Calculated properties

[MS-PBEl] tetragonal Au₃Sb [I4/mmm, No. 139]: N(E) within ~0.2 eV of EF = 0.407 states/eV per atom, Fermi velocity averaged over the Fermi surface = 7.389 10⁵ m/s
[r²SCAN] tetragonal HfPd₂In [P4/mmm, No. 123], +1.5% uniaxial strain along [100], other dimensions held: mean nearest-neighbor separation = 2.844 Å, minimum first-shell distance around In = 2.963 Å, maximum first-shell bond length around indium = 3.417 Å
[r2SCAN + SOC] Ba3SrSi8O8N8 [P1], holes: thermoelectric power (TEP) at 300 K with doping of 1e+18 per cubic centimetre = 608 μV K⁻¹, thermoelectric power (TEP) at 300 K with doping of 1e+19 per cubic centimetre = 410 μV K⁻¹, thermoelectric power (TEP) at 300 K with doping of 1e+20 per cubic centimetre = 214 μV K⁻¹, thermoelectric power (TEP) at 300 K with doping of 1e+21 per cubic centimetre = 65 μV K⁻¹
[r²SCAN] (100)-oriented bcc magnesium surface, Mg-terminated, with Mg beneath: work function = 3.45 eV; vs observed: Mg (phase not stated): work function 3.66 eV (polycrystal or average over low-index faces)
[r²SCAN] orthorhombic ScHfSi₂ [Amm2, No. 38]: wavelength at the reflectance minimum = 540 nm, minimum reflectance of the dip = 44 %
[Meep, on r2SCAN with the gap of G0W0@r2SCAN] chalcopyrite lithium gallium telluride, gap: G0W0, wavelength: 248, period: 100, width: 30, height: 150: extinction ratio of the wire-grid polariser at a wavelength of 248 nm = 45.5 dB, WGP transmission T (λ = 248 nm) = 40 %
[r2SCAN+U] tetragonal CrSnMoO₆ [P4₂nm, No. 102]: hull distance = 15 meV per atom, theoretical density = 6.03 g cm⁻³, ΔHf (incl. SOC) = -2.078 eV/atom
[r²SCAN] CuAu4 [I4/mmm]: ε″ (interband, 0.5 eV) = 18, ε″ (interband, 0.75 eV) = 7.7, ε″ (interband, 1 eV) = 2.9, ε″ (interband, 1.25 eV) = 1.5, ε″ (interband, 1.5 eV) = 0.89, ε″ (interband, 2 eV) = 4.4
[r2SCAN with HSE06 band edges] cubic ordered Mg₀.₂₅Zn₀.₇₅S [P4̄3m, No. 215], Ni_Mg defect: full width at half maximum of the emission band at 300 K for hole capture at charge -1 = 0.30 eV
[r2SCAN+U+rVV10] orthorhombic C₂H₆MnO₆S [Fddd, No. 70]: hull distance = 138 meV per atom, theoretical density = 2.46 g cm⁻³
[r2SCAN+rVV10 shifted to the HSE06 gap] monoclinic C₆H₇N₃ [P2₁/c, No. 14]: n(0) = 1.74, ε∞ = 3.02, optical constant n at 589 nm = 1.79, long-wavelength birefringence = 0.406, refractive-index anisotropy at 589 nm = 0.477, Abbe value = 20
[r²SCAN] orthorhombic SrAu₂Ge [Cmcm, No. 63]: total DOS at the Fermi energy calculated with SOC = 0.35 per eV per atom
[r²SCAN] Zr4NbAl3 [P4/mmm]: N(EF) = 0.39 per eV per atom
[r2SCAN+rVV10] monoclinic Rb₂TaCl₄F₂ [C2/m, No. 12]: shortest Ta–F bond length = 1.91 Å, shortest Ta–Cl bond length = 2.44 Å, shortest Rb–F bond length = 3.06 Å
[EV93] K2BaMnV2O8 [P-3m1], +2% biaxial strain in the (11-20) plane, other dimensions held: CBM effective mass = 1.94 m0
[SCAN+rVV10] orthorhombic SrLaGa₂ [Amm2, No. 38]: calculated bandgap = 0.00 eV
[SevenNet-l3i5 (machine-learned potential)] trigonal InGa₂N₂As [P3m1, No. 156], +3.6% biaxial strain in the (10-10) plane (remark: without LO-TO splitting): highest-frequency Γ mode without LO–TO splitting = 477 cm^-1
[r²SCAN] cubic MgRhIrSn [F4̄3m, No. 216]: elastic modulus c11 = 203 GPa, elastic modulus c12 = 170 GPa, elastic modulus c44 = 105 GPa
[r2SCAN+rVV10] trigonal SiO₂ (011̄1)/tetragonal CuInSe₂ (110), coincidence cell 2: shortest film–substrate distance = 1.88 Å
[r²SCAN] beta-gallium oxide [C2/m, No. 12], nearest-neighbor Li_Ga–Ca_Ga pair: complex binding energy for Ca_Ga⁻¹ + Li_Ga⁺¹ ⇌ (Ca_Ga–Li_Ga)⁰ (energy released on pairing) = 1.10 eV, complex binding energy for Ca_Ga⁻¹ + Li_Ga⁰ ⇌ (Ca_Ga–Li_Ga)⁻¹ (energy released on pairing) = 0.61 eV, complex binding energy for Ca_Ga⁻¹ + Li_Ga⁻¹ ⇌ (Ca_Ga–Li_Ga)⁻² (energy released on pairing) = 0.07 eV, complex binding energy for Ca_Ga⁻¹ + Li_Ga⁻² ⇌ (Ca_Ga–Li_Ga)⁻³ (energy released on pairing) = -0.87 eV
[r²SCAN] a-In–O (40 at.% In and 60 at.% O), Pt_In defect, mean over sites, Fermi level at the valence band's top, against fcc Pt and tetragonal In (remark: the same calculation in HSE06 failed its lab check; a learned potential made the glass; only 2 of 6 sites gave a value): formation energy E^f[X^q] at q = -2 = 8.62 eV, formation energy E^f[X^q] at q = -3 = 10.81 eV
[PBEsol] BiFeB2O6 [R-3], on the lattice of YFeB2O6 (remark: without LO-TO splitting): highest-frequency Γ mode without LO–TO splitting = 1257 cm^-1
[r²SCAN] Au2ZnIn [P4mm]: indium 5p occupation number per atom = 2.5, normalized first moment of the occupied In 5p projected density of states about EF = -4.07 eV
[PBEsol] monoclinic CuCdInS₃ [Cm, No. 8]: bulk modulus K = 70 GPa